Calculated properties

LiMo2S4F [P3m1, no. 156]
functional: r2SCAN+rVV10
unit-cell volume: 257.8 Å³
number of atoms in the cell: 16

InS [I4/mmm, no. 139]
functional: LDA
unit-cell volume: 171.4 Å³
number of atoms in the cell: 8
volume per atom: 21.42 Å³

Pt2Si [P-62m]
functional: r2SCAN
unit-cell volume (9 atoms): 131.4 Å³

HfW2Sn [P21/m]
functional: PBEsol
unit-cell volume: 146.6 Å³
number of formula units Z: 2

CuBe2CrO4 [R-3m]
functional: r2SCAN+U
unit-cell volume (hexagonal axes, 24 atoms): 208.8 Å³

Pd2AuIn [P4/mmm, no. 123]
functional: LDA
unit-cell volume: 63.43 Å³
number of atoms in the cell: 4
volume per atom: 15.86 Å³

HfSn3O8 [P-4m2, no. 115]
functional: SevenNet-0 (machine-learned potential)
unit-cell volume (12 atoms): 141.4 Å³

Ga2AlB2P5 [Cm, no. 8]
functional: PBEsol
unit-cell volume: 326.7 Å³
number of formula units Z: 2
volume per atom: 16.34 Å³

RuNF2 [P2/m, no. 10]
functional: r2SCAN+rVV10
unit-cell volume: 191.7 Å³
number of formula units Z: 4
volume per atom: 11.98 Å³

Ta2O5 [I4/mmm]
functional: PBEsol
unit-cell volume (Z = 2): 261.1 Å³

K2BaPo2 [C2/m]
functional: r2SCAN
unit-cell volume (Z = 6): 1491 Å³

Be2SeS [P-4m2, no. 115]
functional: PBEsol
unit-cell volume: 61.85 Å³
number of formula units Z: 1